DFT results

| compound | symmetry | system | functional | result |
|---|---|---|---|---|
| (100)-oriented La₄Pd₂Ag₅ surface | P2/m, #10 | 14.8 Å thick | DFT-PBEsol | density of states within about 0.2 eV of the Fermi level 0.798 states/eV per atom |
| ZnGaAlO₄ | Imma, #74 | - | r2SCAN+rVV10 | volume 10 Å³/atom |